## Ba3PdZn (P2_1/m)
DFT (r2SCAN) results
magnitude of e²qQ/h at the Zn site: 10.7 MHz
max. NQR freq. (Zn): 3.07 MHz

## ScVO2Cl2 (Pmm2)
r2SCAN+U+rVV10 results
magnitude of e²qQ/h at the V site: 8.68 MHz
max. NQR freq. (V): 1.82 MHz

## SrPd3AuIn (P-6m2)
DFT (r2SCAN) results
magnitude of e²qQ/h at the Pd site: 128 MHz
max. NQR freq. (Pd): 38.2 MHz
principal EFG component Vzz at the In site: -20.5 ×10²¹ V/m²
η of the EFG at In: 0.00
magnitude of e²qQ/h at the In site: 382 MHz
max. NQR freq. (In): 63.7 MHz

## PuCoBC (P4/nmm)
DFT (r2SCAN) results
magnitude of e²qQ/h at the B site: 0.850 MHz
max. NQR freq. (B): 0.425 MHz
principal EFG component Vzz at the C site: -0.62 ×10²¹ V/m²
η of the EFG at C: 0.52

## Na2BaSnS4 (I-42m)
r2SCAN+rVV10 results
magnitude of e²qQ/h at the S site: 22.3 MHz
max. NQR freq. (S): 11.2 MHz

## MgPd8Zn2 (C2/m)
DFT (r2SCAN) results
magnitude of e²qQ/h at the Zn site: 4.87 MHz
max. NQR freq. (Zn): 1.46 MHz

## BaSrGeO4 (P2_1/m)
DFT (r2SCAN) results
magnitude of e²qQ/h at the Sr site: 46.6 MHz
max. NQR freq. (Sr): 7.68 MHz
principal EFG component Vzz at the Ge site: 2.13 ×10²¹ V/m²
η of the EFG at Ge: 0.67
magnitude of e²qQ/h at the Ge site: 10.1 MHz
max. NQR freq. (Ge): 1.62 MHz

## Sr2PtSbO6 (C2/m)
DFT (r2SCAN) results
magnitude of e²qQ/h at the Sb site: 252 MHz
max. NQR freq. (Sb): 75.7 MHz

## ZrNi3Si2 (P6/mmm)
DFT (r2SCAN) results
magnitude of e²qQ/h at the Ni site: 2.78 MHz
max. NQR freq. (Ni): 1.53 MHz
principal EFG component Vzz at the Si site: -4.17 ×10²¹ V/m²
η of the EFG at Si: 0.00

## Ge-fresnoite (barium titanium germanate) (P4bm)
DFT (r2SCAN) results
magnitude of e²qQ/h at the Ti site: 5.91 MHz
max. NQR freq. (Ti): 1.27 MHz
principal EFG component Vzz at the Ge site: -8.48 ×10²¹ V/m²
η of the EFG at Ge: 0.90
magnitude of e²qQ/h at the Ge site: 40.2 MHz
max. NQR freq. (Ge): 6.24 MHz

## Ca2NiIn8 (P4/mmm)
DFT (r2SCAN) results
magnitude of e²qQ/h at the Ni site: 4.27 MHz
max. NQR freq. (Ni): 2.13 MHz

## Y8RuPd2 (C2/m)
DFT (r2SCAN) results
magnitude of e²qQ/h at the Pd site: 134 MHz
max. NQR freq. (Pd): 39.4 MHz